Calculated properties

aluminum orthotantalate [C2/c, monoclinic] was studied in PET-OMat-S (machine-learned potential) (remark: doubtful), where its volume of the unit cell equals 236.6 Å³ and its number of atoms in the cell equals 24. In3CuZr4 [P4/mmm, tetragonal] was studied in DFT-PBEsol, where its unit-cell volume (8 atoms) equals 160.4 Å³. Within DFT-r2SCAN, Pd2Ni2Pt4Zn [Imm2, orthorhombic] is found to have a cell volume V (18 atoms) of 253.5 Å³ and a volume per atom of 14.09 Å³. Within SevenNet-0 (machine-learned potential), Cd3Hg2SeTe4 [I-4m2] is found to have a cell volume V of 705.6 Å³ and a number of formula units Z of 2. Within MACE-MPA-0 (machine-learned potential), Zn4CdS4Te [R3m, rhombohedral] is found to have a conventional cell volume (hexagonal axes) of 694.5 Å³ and a number of atoms in the cell of 30. Within DFT (LDA), ZnMnSe2 [P-4m2, tetragonal] (remark: not the ground state) is found to have a cell volume V of 86.88 Å³, a number of atoms in the cell of 4 and a volume per atom of 21.72 Å³. Within DFT-r2SCAN, Ba2Sb2O7 [Imma, orthorhombic] is found to have a unit cell volume of 653.8 Å³ and a number of atoms in the cell of 44. Co2I3Cl [I41/acd] was studied in r2SCAN+rVV10, where its conventional cell volume (96 atoms) equals 3313 Å³. AlScN2 [P3m1, trigonal] was studied in PET-OMAD-S (machine-learned potential), where its unit-cell volume equals 49.02 Å³ and its number of atoms in the cell equals 4. Within DFT-HSE06, LaSr2NaSe4 [P2/m, monoclinic] is found to have a conventional cell volume (8 atoms) of 236.2 Å³. AlNiRu [P3m1, trigonal] was studied in DFT-PBEsol, where its unit cell volume (Z = 2) equals 77.56 Å³ and its volume per atom equals 12.93 Å³. Sn5Ag3Sr2 [Ibam, orthorhombic] was studied in DFT-r2SCAN, where its conventional cell volume equals 1060 Å³ and its number of formula units Z equals 4. Ru2PbCaO6 [Imm2, orthorhombic] was studied in MACE-MPA-0 (machine-learned potential), where its volume of the conventional unit cell equals 246.9 Å³ and its number of formula units Z equals 2. Within r2SCAN-L, Ni4Ti [I4/m, tetragonal] is found to have a unit-cell volume (Z = 2) of 114.8 Å³. Zr4Ba4RbN8F [P4/nmm, tetragonal] was studied in DFT-r2SCAN, where its conventional cell volume equals 680.0 Å³ and its number of atoms in the cell equals 36. Within DFT-HSE06, V2HfBaO8 [P-3m1, trigonal] is found to have a unit-cell volume (Z = 1) of 198.8 Å³.